{"formula": "zinc monoantimonide", "sg": "Imm2", "xc": "r²SCAN+rVV10", "real relative permittivity (n² − k²) at 633 nm": 4.6, "imaginary part of the dielectric constant at a wavelength of 633 nm": 5.3}
{"formula": "La2RhPdZn", "sg": "P21/m", "xc": "DFT (r2SCAN)", "real relative permittivity (n² − k²) at 633 nm": 1.8, "imaginary part of the dielectric constant at a wavelength of 633 nm": 17}
{"formula": "In2Pd8Te", "sg": "P4/mmm", "xc": "DFT (r2SCAN)", "real relative permittivity (n² − k²) at 633 nm": -15, "imaginary part of the dielectric constant at a wavelength of 633 nm": 22}
{"formula": "Ba2RhPt", "sg": "R3m", "xc": "r²SCAN+rVV10", "real relative permittivity (n² − k²) at 633 nm": 0.97, "imaginary part of the dielectric constant at a wavelength of 633 nm": 14}
{"formula": "Eu5V3O7S6", "sg": "Pmmn", "xc": "DFT (r2SCAN)", "real relative permittivity (n² − k²) at 633 nm": 7.4, "imaginary part of the dielectric constant at a wavelength of 633 nm": 3.5}
{"formula": "AuVTi2N", "sg": "P4/mmm", "xc": "DFT (r2SCAN)", "real relative permittivity (n² − k²) at 633 nm": 9.4, "imaginary part of the dielectric constant at a wavelength of 633 nm": 25}
{"formula": "CuCeSi", "sg": "P63/mmc", "xc": "DFT (r2SCAN)", "real relative permittivity (n² − k²) at 633 nm": 0.72, "imaginary part of the dielectric constant at a wavelength of 633 nm": 16}
{"formula": "Al2PdTa", "sg": "P4/mmm", "xc": "DFT (r2SCAN)", "real relative permittivity (n² − k²) at 633 nm": 2.4, "imaginary part of the dielectric constant at a wavelength of 633 nm": 21}
{"formula": "Ga2Ni9Fe", "sg": "P4/mmm", "xc": "DFT (r2SCAN)", "real relative permittivity (n² − k²) at 633 nm": -14, "imaginary part of the dielectric constant at a wavelength of 633 nm": 29}
{"formula": "Al7Rh", "sg": "Fm-3m", "xc": "DFT (r2SCAN)", "real relative permittivity (n² − k²) at 633 nm": -16, "imaginary part of the dielectric constant at a wavelength of 633 nm": 28}
{"formula": "In4AgPt3Sr2", "sg": "P-4m2", "xc": "DFT (r2SCAN)", "real relative permittivity (n² − k²) at 633 nm": -9.3, "imaginary part of the dielectric constant at a wavelength of 633 nm": 13}
{"formula": "PdRuNb14", "sg": "Cmmm", "xc": "DFT (r2SCAN)", "real relative permittivity (n² − k²) at 633 nm": -11, "imaginary part of the dielectric constant at a wavelength of 633 nm": 28}
{"formula": "Ca2RhAg", "sg": "Fm-3m", "xc": "DFT (r2SCAN)", "real relative permittivity (n² − k²) at 633 nm": -9.0, "imaginary part of the dielectric constant at a wavelength of 633 nm": 14}
{"formula": "Ga5PtPdBa", "sg": "Imm2", "xc": "DFT (r2SCAN)", "real relative permittivity (n² − k²) at 633 nm": -10, "imaginary part of the dielectric constant at a wavelength of 633 nm": 21}
{"formula": "TaRh6Pt2", "sg": "C2/m", "xc": "DFT (r2SCAN)", "real relative permittivity (n² − k²) at 633 nm": -19, "imaginary part of the dielectric constant at a wavelength of 633 nm": 31}
{"formula": "Al5Ni6Mg", "sg": "Immm", "xc": "DFT (r2SCAN)", "real relative permittivity (n² − k²) at 633 nm": -0.10, "imaginary part of the dielectric constant at a wavelength of 633 nm": 7.6}
{"formula": "Al2Rh4NiMg", "sg": "P4/mmm", "xc": "DFT (r2SCAN)", "real relative permittivity (n² − k²) at 633 nm": -3.3, "imaginary part of the dielectric constant at a wavelength of 633 nm": 26}
{"formula": "In2Zn2Ag4Mg3", "sg": "P-3m1", "xc": "DFT (r2SCAN)", "real relative permittivity (n² − k²) at 633 nm": -15, "imaginary part of the dielectric constant at a wavelength of 633 nm": 32}
{"formula": "Bi4As3S", "sg": "Pm", "xc": "r²SCAN+rVV10", "real relative permittivity (n² − k²) at 633 nm": -13, "imaginary part of the dielectric constant at a wavelength of 633 nm": 55}
{"formula": "GaNiCaSi", "sg": "R3m", "xc": "DFT (r2SCAN)", "real relative permittivity (n² − k²) at 633 nm": -2.4, "imaginary part of the dielectric constant at a wavelength of 633 nm": 11}
{"formula": "AuHfLi", "sg": "P4/nmm", "xc": "DFT (r2SCAN)", "real relative permittivity (n² − k²) at 633 nm": 3.9, "imaginary part of the dielectric constant at a wavelength of 633 nm": 22}
{"formula": "SnInSc", "sg": "Cmcm", "xc": "DFT (r2SCAN)", "real relative permittivity (n² − k²) at 633 nm": -3.4, "imaginary part of the dielectric constant at a wavelength of 633 nm": 25}
{"formula": "SrLa3Mn4O12", "sg": "Im-3m", "xc": "r²SCAN+U", "real relative permittivity (n² − k²) at 633 nm": 0.46, "imaginary part of the dielectric constant at a wavelength of 633 nm": 3.5}
{"formula": "Ca3Ag2Al7", "sg": "R-3m", "xc": "DFT (r2SCAN)", "real relative permittivity (n² − k²) at 633 nm": -6.1, "imaginary part of the dielectric constant at a wavelength of 633 nm": 22}